First-principles data

Compound; Space group; Case; Theory; Strain energy Es [meV per atom]; Shear stress τ [GPa]
Bi2OS2; Ibam; +3% shear strain between [100] and [001]; LDA; 1.052; 0.557